Computed values

1. Cu2AlBSe4 (I-4): r2SCAN vibrational entropy (50 K) 26.4 J/(mol K), vibrational entropy (100 K) 81.6 J/(mol K), vibrational entropy (200 K) 174.4 J/(mol K), vibrational entropy (298 K) 241.6 J/(mol K), vibrational entropy (600 K) 372.0 J/(mol K), vibrational entropy (1000 K) 472.0 J/(mol K)
2. Na3TlBr6 (P21/c): r²SCAN+rVV10 vibrational entropy (50 K) 98 J/(mol K), vibrational entropy (100 K) 218 J/(mol K), vibrational entropy (200 K) 374 J/(mol K), vibrational entropy (298 K) 470 J/(mol K), vibrational entropy (600 K) 642 J/(mol K), vibrational entropy (1000 K) 769 J/(mol K)
3. CaZnSn (P63mc): r2SCAN vibrational entropy (50 K) 13.5 J/(mol K), vibrational entropy (100 K) 42.3 J/(mol K), vibrational entropy (200 K) 85.5 J/(mol K), vibrational entropy (298 K) 113.7 J/(mol K), vibrational entropy (600 K) 165.0 J/(mol K), vibrational entropy (1000 K) 202.8 J/(mol K)
4. NiPdGe (P4/nmm): r2SCAN vibrational entropy (50 K) 9.0 J/(mol K), vibrational entropy (100 K) 31.8 J/(mol K), vibrational entropy (200 K) 71.1 J/(mol K), vibrational entropy (298 K) 98.1 J/(mol K), vibrational entropy (600 K) 148.5 J/(mol K), vibrational entropy (1000 K) 186.3 J/(mol K)
5. Li2NbO3 (C2/m): r2SCAN vibrational entropy (50 K) 3.6 J/(mol K), vibrational entropy (100 K) 18.6 J/(mol K), vibrational entropy (200 K) 62.4 J/(mol K), vibrational entropy (298 K) 103.2 J/(mol K), vibrational entropy (600 K) 193.2 J/(mol K), vibrational entropy (1000 K) 266.4 J/(mol K)
6. GdOBr (gadolinium oxide bromide) (P4/nmm): r²SCAN+rVV10 vibrational entropy (50 K) 12.0 J/(mol K), vibrational entropy (100 K) 34.8 J/(mol K), vibrational entropy (200 K) 69.6 J/(mol K), vibrational entropy (298 K) 94.5 J/(mol K), vibrational entropy (600 K) 143.1 J/(mol K), vibrational entropy (1000 K) 180.3 J/(mol K)
7. EuPtSi (P213): r2SCAN vibrational entropy (50 K) 19.5 J/(mol K), vibrational entropy (100 K) 48.3 J/(mol K), vibrational entropy (200 K) 87.9 J/(mol K), vibrational entropy (298 K) 114.6 J/(mol K), vibrational entropy (600 K) 164.7 J/(mol K), vibrational entropy (1000 K) 202.5 J/(mol K)
8. AlGeTe3 (P-31m): r²SCAN+rVV10 vibrational entropy (50 K) 31.5 J/(mol K), vibrational entropy (100 K) 80.0 J/(mol K), vibrational entropy (200 K) 150.0 J/(mol K), vibrational entropy (298 K) 196.0 J/(mol K), vibrational entropy (600 K) 281.0 J/(mol K), vibrational entropy (1000 K) 344.5 J/(mol K)
9. CaCoP2O7 (P-1): r²SCAN+U vibrational entropy (50 K) 11 J/(mol K), vibrational entropy (100 K) 44 J/(mol K), vibrational entropy (200 K) 119 J/(mol K), vibrational entropy (298 K) 184 J/(mol K), vibrational entropy (600 K) 331 J/(mol K), vibrational entropy (1000 K) 459 J/(mol K)
10. RbCuO (I4/mmm): r2SCAN vibrational entropy (50 K) 16.8 J/(mol K), vibrational entropy (100 K) 42.3 J/(mol K), vibrational entropy (200 K) 78.6 J/(mol K), vibrational entropy (298 K) 103.5 J/(mol K), vibrational entropy (600 K) 151.8 J/(mol K), vibrational entropy (1000 K) 189.0 J/(mol K)
11. spinel Dy2CdS4: r²SCAN+rVV10 vibrational entropy (50 K) 31.5 J/(mol K), vibrational entropy (100 K) 84.0 J/(mol K), vibrational entropy (200 K) 172.9 J/(mol K), vibrational entropy (298 K) 235.2 J/(mol K), vibrational entropy (600 K) 352.1 J/(mol K), vibrational entropy (1000 K) 440.3 J/(mol K)
12. Ga2SiO4F2 (Pnma): r2SCAN vibrational entropy (50 K) 4.5 J/(mol K), vibrational entropy (100 K) 26.1 J/(mol K), vibrational entropy (200 K) 84.6 J/(mol K), vibrational entropy (298 K) 139.5 J/(mol K), vibrational entropy (600 K) 266.4 J/(mol K), vibrational entropy (1000 K) 373.5 J/(mol K)